Calculated properties

compound  symmetry  method  cell volume [Å³]  number of atoms in the cell
CaMn2SbO4  C2/c  r²SCAN+U  429.1  32